Simulation summary

Q: What does mBEEF give for Al4V (space group Im-3m, #229)?
A: The volume of the conventional unit cell (10 atoms) is 196.4 Å³.